Calculations on Nb4GeB2P [P-6m2] with r2SCAN yield an electronic density of states at the Fermi level N(EF) of 0.39 per eV per atom.

Calculations on rhombohedral BaNi4As2 [R-3m, no. 166] with r2SCAN yield an electronic density of states at the Fermi level N(EF) of 0.55 per eV per atom.